[r²SCAN] Ba4NpN5 in I4: EFG V_zz (Ba) = 15.8 ×10²¹ V/m², EFG asymmetry (Ba) = 0.99, absolute value of the nuclear quadrupole coupling constant of barium = 90.1 MHz, highest pure quadrupole resonance frequency of barium = 51.9 MHz
[r²SCAN] LiScOS in P2_1/c: EFG V_zz (Li) = 0.22 ×10²¹ V/m², EFG asymmetry (Li) = 0.95, absolute value of the nuclear quadrupole coupling constant of lithium = 0.212 MHz, highest pure quadrupole resonance frequency of lithium = 0.121 MHz, EFG V_zz (Sc) = -5.04 ×10²¹ V/m², EFG asymmetry (Sc) = 0.75
[r²SCAN] Ca2Pd3Pt in R-3m: EFG V_zz (Ca) = 0.16 ×10²¹ V/m², EFG asymmetry (Ca) = 0.00, absolute value of the nuclear quadrupole coupling constant of calcium = 0.154 MHz, highest pure quadrupole resonance frequency of calcium = 0.033 MHz, EFG V_zz (Pd) = -10.8 ×10²¹ V/m², EFG asymmetry (Pd) = 0.10
[r²SCAN] monoclinic copper difluoride: EFG V_zz (Cu) = -19.3 ×10²¹ V/m², EFG asymmetry (Cu) = 0.06, absolute value of the nuclear quadrupole coupling constant of copper = 103 MHz, highest pure quadrupole resonance frequency of copper = 51.5 MHz, EFG V_zz (F) = 11.5 ×10²¹ V/m², EFG asymmetry (F) = 0.81
[r2SCAN+rVV10] Ca5P2 in C2/c: EFG V_zz (P) = -1.97 ×10²¹ V/m², EFG asymmetry (P) = 0.75
[r²SCAN] Rb2Na4Be2O5 in P42/mnm: EFG V_zz (Rb) = -6.17 ×10²¹ V/m², EFG asymmetry (Rb) = 0.97, absolute value of the nuclear quadrupole coupling constant of rubidium = 19.9 MHz, highest pure quadrupole resonance frequency of rubidium = 11.4 MHz, EFG V_zz (Be) = 1.24 ×10²¹ V/m², EFG asymmetry (Be) = 0.30
[r²SCAN] Mg3TiPd12 in P4/mmm: EFG V_zz (Ti) = -0.29 ×10²¹ V/m², EFG asymmetry (Ti) = 0.00, absolute value of the nuclear quadrupole coupling constant of titanium = 1.72 MHz, highest pure quadrupole resonance frequency of titanium = 0.368 MHz
[r²SCAN] Ti6AuSb in Pm-3: EFG V_zz (Ti) = -2.72 ×10²¹ V/m², EFG asymmetry (Ti) = 0.11, absolute value of the nuclear quadrupole coupling constant of titanium = 16.3 MHz, highest pure quadrupole resonance frequency of titanium = 3.48 MHz, EFG V_zz (Sb) = -0.12 ×10²¹ V/m², EFG asymmetry (Sb) = 0.00
[r2SCAN+U+rVV10] Ba2FeCl6 in P21/c: EFG V_zz (Ba) = 4.05 ×10²¹ V/m², EFG asymmetry (Ba) = 0.73, absolute value of the nuclear quadrupole coupling constant of barium = 23.1 MHz, highest pure quadrupole resonance frequency of barium = 12.5 MHz, EFG V_zz (Fe) = 17.5 ×10²¹ V/m², EFG asymmetry (Fe) = 0.17
[r²SCAN] Sr5In4Al in P4/mmm: EFG V_zz (Al) = 0.29 ×10²¹ V/m², EFG asymmetry (Al) = 0.00, absolute value of the nuclear quadrupole coupling constant of aluminum = 1.03 MHz, highest pure quadrupole resonance frequency of aluminum = 0.310 MHz
[r²SCAN] Ac2ZrP2N6 in R-3m: EFG V_zz (P) = -1.93 ×10²¹ V/m², EFG asymmetry (P) = 0.00, EFG V_zz (N) = 1.50 ×10²¹ V/m², EFG asymmetry (N) = 0.47, absolute value of the nuclear quadrupole coupling constant of nitrogen = 0.743 MHz, highest pure quadrupole resonance frequency of nitrogen = 0.645 MHz
[r²SCAN] Pd5Pt6Zn in Immm: EFG V_zz (Zn) = 0.30 ×10²¹ V/m², EFG asymmetry (Zn) = 0.59, absolute value of the nuclear quadrupole coupling constant of zinc = 0.881 MHz, highest pure quadrupole resonance frequency of zinc = 0.249 MHz
[r2SCAN+rVV10] Ca2Sc2Sb2P in I4/mmm: EFG V_zz (Ca) = -3.97 ×10²¹ V/m², EFG asymmetry (Ca) = 0.00, absolute value of the nuclear quadrupole coupling constant of calcium = 3.92 MHz, highest pure quadrupole resonance frequency of calcium = 0.839 MHz, EFG V_zz (Sc) = -9.30 ×10²¹ V/m², EFG asymmetry (Sc) = 0.26
[r²SCAN] Cs2TlPb2F7 in C2/m: EFG V_zz (Cs) = -7.75 ×10²¹ V/m², EFG asymmetry (Cs) = 0.82, absolute value of the nuclear quadrupole coupling constant of cesium = 0.643 MHz, highest pure quadrupole resonance frequency of cesium = 0.128 MHz, EFG V_zz (Tl) = -10.5 ×10²¹ V/m², EFG asymmetry (Tl) = 0.45
[r²SCAN] V2RuRh3 in P2/m: EFG V_zz (V) = 1.36 ×10²¹ V/m², EFG asymmetry (V) = 0.38, absolute value of the nuclear quadrupole coupling constant of vanadium = 1.71 MHz, highest pure quadrupole resonance frequency of vanadium = 0.361 MHz, EFG V_zz (Ru) = -3.16 ×10²¹ V/m², EFG asymmetry (Ru) = 0.54
[r2SCAN+rVV10] C19H14NOPS in P-1: EFG V_zz (N) = -8.35 ×10²¹ V/m², EFG asymmetry (N) = 0.16, absolute value of the nuclear quadrupole coupling constant of nitrogen = 4.13 MHz, highest pure quadrupole resonance frequency of nitrogen = 3.26 MHz, EFG V_zz (S) = 15.9 ×10²¹ V/m², EFG asymmetry (S) = 0.64
[r²SCAN] TaIrCu in Imm2: EFG V_zz (Ta) = -4.74 ×10²¹ V/m², EFG asymmetry (Ta) = 0.11, absolute value of the nuclear quadrupole coupling constant of tantalum = 364 MHz, highest pure quadrupole resonance frequency of tantalum = 77.8 MHz, EFG V_zz (Cu) = 0.57 ×10²¹ V/m²
[r²SCAN] CuAlAsO in P4/nmm: EFG V_zz (O) = 0.30 ×10²¹ V/m², EFG asymmetry (O) = 0.00, absolute value of the nuclear quadrupole coupling constant of oxygen = 0.185 MHz, highest pure quadrupole resonance frequency of oxygen = 0.055 MHz
[r²SCAN] Ca5Si2N6 in C2/c: EFG V_zz (Si) = 3.07 ×10²¹ V/m², EFG asymmetry (Si) = 0.75
[r2SCAN+rVV10] NbSbF10 in P-1: EFG V_zz (Nb) = -13.4 ×10²¹ V/m², EFG asymmetry (Nb) = 0.46, absolute value of the nuclear quadrupole coupling constant of niobium = 104 MHz, highest pure quadrupole resonance frequency of niobium = 17.0 MHz, EFG V_zz (Sb) = -9.38 ×10²¹ V/m², EFG asymmetry (Sb) = 0.73
[r²SCAN] FrLa(SeO4)2 in P-3: EFG V_zz (Se) = -5.89 ×10²¹ V/m², EFG asymmetry (Se) = 0.00
[r²SCAN] Cs3HSe2O8 in C2/m: EFG V_zz (H) = -0.34 ×10²¹ V/m², EFG asymmetry (H) = 0.58, absolute value of the nuclear quadrupole coupling constant of hydrogen = 0.023 MHz, highest pure quadrupole resonance frequency of hydrogen = 0.021 MHz, EFG V_zz (Se) = 6.86 ×10²¹ V/m², EFG asymmetry (Se) = 0.11
[r²SCAN] Fr2NaRuF6 in Fm-3m: EFG V_zz (Ru) = -23.5 ×10²¹ V/m², EFG asymmetry (Ru) = 0.00, absolute value of the nuclear quadrupole coupling constant of ruthenium = 262 MHz, highest pure quadrupole resonance frequency of ruthenium = 78.5 MHz, EFG V_zz (F) = 12.7 ×10²¹ V/m², EFG asymmetry (F) = 0.00
[r2SCAN+rVV10] Na3MgIn3Br8 in R-3m: EFG V_zz (Na) = 0.25 ×10²¹ V/m², EFG asymmetry (Na) = 0.29, absolute value of the nuclear quadrupole coupling constant of sodium = 0.639 MHz, highest pure quadrupole resonance frequency of sodium = 0.324 MHz, EFG V_zz (Mg) = 0.035 ×10²¹ V/m², EFG asymmetry (Mg) = 0.00
[r2SCAN+rVV10] C18H16N4O in C2/c: EFG V_zz (O) = -12.2 ×10²¹ V/m², EFG asymmetry (O) = 0.89, absolute value of the nuclear quadrupole coupling constant of oxygen = 7.57 MHz, highest pure quadrupole resonance frequency of oxygen = 2.04 MHz
[r²SCAN] Cs2TlRhF6 in Fm-3m: EFG V_zz (Cs) = 0.00 ×10²¹ V/m², EFG V_zz (Tl) = 0.00 ×10²¹ V/m², EFG V_zz (Rh) = 0.00 ×10²¹ V/m², EFG V_zz (F) = 14.3 ×10²¹ V/m², EFG asymmetry (F) = 0.00
[r2SCAN+U] Mg3FeO4 in C2/m: EFG V_zz (Fe) = 16.0 ×10²¹ V/m², EFG asymmetry (Fe) = 0.06
[r2SCAN+U] LaMn3Ga4O12 in Im-3: EFG V_zz (La) = 0.00 ×10²¹ V/m², EFG V_zz (Mn) = 9.37 ×10²¹ V/m², EFG asymmetry (Mn) = 0.27, absolute value of the nuclear quadrupole coupling constant of manganese = 74.7 MHz, highest pure quadrupole resonance frequency of manganese = 22.1 MHz, EFG V_zz (Ga) = 0.14 ×10²¹ V/m²
[r2SCAN+rVV10] Li2ScNpTe4 in P2/m: EFG V_zz (Sc) = -0.54 ×10²¹ V/m², EFG asymmetry (Sc) = 0.24, absolute value of the nuclear quadrupole coupling constant of scandium = 2.87 MHz, highest pure quadrupole resonance frequency of scandium = 0.612 MHz
[r²SCAN] Nb4C3P in P6_3/mmc: EFG V_zz (P) = -1.22 ×10²¹ V/m², EFG asymmetry (P) = 0.00
[r²SCAN] NbRhSi in Pnma: EFG V_zz (Nb) = -4.82 ×10²¹ V/m², EFG asymmetry (Nb) = 0.25, absolute value of the nuclear quadrupole coupling constant of niobium = 37.3 MHz, highest pure quadrupole resonance frequency of niobium = 6.19 MHz, EFG V_zz (Rh) = 1.39 ×10²¹ V/m², EFG asymmetry (Rh) = 0.16
[r²SCAN] YRhGa4 in Pmma: EFG V_zz (Y) = 5.10 ×10²¹ V/m², EFG asymmetry (Y) = 0.65, EFG V_zz (Rh) = -3.31 ×10²¹ V/m², EFG asymmetry (Rh) = 0.52